Compound; Space group; Functional; Result
CsTbHgSe3; Cmcm; r2SCAN+rVV10; "average Bader volume per Cs atom 37.4 Å^3; average Bader volume per Tb atom 16.9 Å^3; average Bader volume per Hg atom 24.0 Å^3; average Bader volume per Se atom 35.7 Å^3"
La12AlGe5; Immm; r2SCAN; "average Bader volume per La atom 29.9 Å^3; average Bader volume per Al atom 41.6 Å^3; average Bader volume per Ge atom 31.1 Å^3"
RbTc3Br10; C2/m; r2SCAN+rVV10; "average Bader volume per Rb atom 27.3 Å^3; average Bader volume per Tc atom 13.9 Å^3; average Bader volume per Br atom 33.3 Å^3"
Rh3SnB; P4/mbm; r2SCAN; "average Bader volume per Rh atom 15.8 Å^3; average Bader volume per Sn atom 15.8 Å^3; average Bader volume per B atom 6.3 Å^3"
TaNb6In; Pm-3; r2SCAN; "average Bader volume per Ta atom 20.2 Å^3; average Bader volume per Nb atom 17.7 Å^3; average Bader volume per In atom 21.5 Å^3"
Sc6Mg3O; R-3m; r2SCAN; "average Bader volume per Sc atom 22.0 Å^3; average Bader volume per Mg atom 20.0 Å^3; average Bader volume per O atom 12.7 Å^3"
CuAl; Cm; r2SCAN; "average Bader volume per Cu atom 16.8 Å^3; average Bader volume per Al atom 9.4 Å^3"
La6BiAs2Se3; C2/m; r2SCAN+rVV10; "average Bader volume per La atom 23.7 Å^3; average Bader volume per Bi atom 42.4 Å^3; average Bader volume per As atom 35.7 Å^3; average Bader volume per Se atom 34.4 Å^3"
Fe13Si3; Pm-3m; r2SCAN; "average Bader volume per Fe atom 10.9 Å^3; average Bader volume per Si atom 13.1 Å^3"
Sc2MgGa9; P4/mmm; r2SCAN; "average Bader volume per Sc atom 11.3 Å^3; average Bader volume per Mg atom 5.9 Å^3; average Bader volume per Ga atom 19.7 Å^3"
Rb6Br2Cl3F; C2/m; r2SCAN+rVV10; "average Bader volume per Rb atom 28.9 Å^3; average Bader volume per Br atom 45.5 Å^3; average Bader volume per Cl atom 40.0 Å^3; average Bader volume per F atom 23.7 Å^3"
Sc4Pt3Ag; R-3m; r2SCAN; "average Bader volume per Sc atom 10.5 Å^3; average Bader volume per Pt atom 27.1 Å^3; average Bader volume per Ag atom 22.2 Å^3"